Computed values

* α-GaN, Be-Mg pair (Be_Ga–Mg_Ga): HSE06 (remark: shallow levels aren't counted) lower limit of the stable charge-state range -2 e
* sinoite (Si₂N₂O), B-P pair (B_Si–P_Si): HSE06 (remark: some electrons of B_Si–P_Si(-4) may be the host's own; B_Si–P_Si(-4) may not be converged; the host may rearrange around B_Si–P_Si(-4); shallow levels aren't counted) lower limit of the stable charge-state range -4 e
* hexagonal La₂O₃, Si-O pair (Si_La–Oᵢ): HSE06 (remark: the host may rearrange around Si_La–O_i(-3); shallow levels aren't counted) lower limit of the stable charge-state range -3 e
* bixbyite In2O3 [Ia-3], C on O's site next to F on O's site: HSE06 (remark: shallow levels aren't counted) lower limit of the stable charge-state range -1 e